Calculated properties

trigonal ScWMoO6 (space group P-31c), at T = 600 K; r²SCAN+U; Λ_median of heat-carrying phonons 47 nm; median vg (heat carriers) 3.3 km/s; median lifetime of the phonons responsible for heat conduction 13 ps
cubic InRh5S8 (space group F-43m), at T = 300 K; DFT-r2SCAN; Λ_median of heat-carrying phonons 25 nm; median vg (heat carriers) 2.4 km/s; median lifetime of the phonons responsible for heat conduction 8.6 ps
Sr4BiSbO (space group I4mm), at 300 K; r²SCAN+rVV10; Λ_median of heat-carrying phonons 25 nm; median vg (heat carriers) 2.0 km/s; median lifetime of the phonons responsible for heat conduction 13 ps
rhombohedral Rb2Zr(IO3)6 (space group R-3), at T = 300 K; DFT-r2SCAN; Λ_median of heat-carrying phonons 12 nm; median vg (heat carriers) 1.8 km/s; median lifetime of the phonons responsible for heat conduction 5.7 ps
HZO (space group I41md), at T = 300 K; DFT-r2SCAN; Λ_median of heat-carrying phonons 1.4 nm; median vg (heat carriers) 3.7 km/s; median lifetime of the phonons responsible for heat conduction 0.42 ps
monoclinic barium diselenide (space group C2/c), at T = 300 K; r²SCAN+rVV10; Λ_median of heat-carrying phonons 14 nm; median vg (heat carriers) 1.6 km/s; median lifetime of the phonons responsible for heat conduction 8.0 ps
CsEuSiS4 (space group P212121), at 300 K; r²SCAN+rVV10; Λ_median of heat-carrying phonons 19 nm; median vg (heat carriers) 1.6 km/s; median lifetime of the phonons responsible for heat conduction 11 ps
rhombohedral Cu2Cr3TiS8 (space group R-3m), at T = 300 K; DFT-r2SCAN; Λ_median of heat-carrying phonons 190 nm; median vg (heat carriers) 3.1 km/s; median lifetime of the phonons responsible for heat conduction 43 ps
triclinic AgMg(CO3)2 (space group P-1), at T = 600 K; DFT-r2SCAN; Λ_median of heat-carrying phonons 9.7 nm; median vg (heat carriers) 2.9 km/s; median lifetime of the phonons responsible for heat conduction 2.8 ps
triclinic Sr6YMn(BO3)6 (space group P-1), at T = 300 K; r²SCAN+U; Λ_median of heat-carrying phonons 23 nm; median vg (heat carriers) 2.9 km/s; median lifetime of the phonons responsible for heat conduction 5.2 ps
tetragonal silver bismuth tungstate (space group I-4), at T = 300 K; DFT-r2SCAN; Λ_median of heat-carrying phonons 1.9 nm; median vg (heat carriers) 1.7 km/s; median lifetime of the phonons responsible for heat conduction 1.5 ps
monoclinic double perovskite Sr2CaMoO6, at T = 300 K; DFT-r2SCAN; Λ_median of heat-carrying phonons 24 nm; median vg (heat carriers) 3.1 km/s; median lifetime of the phonons responsible for heat conduction 6.9 ps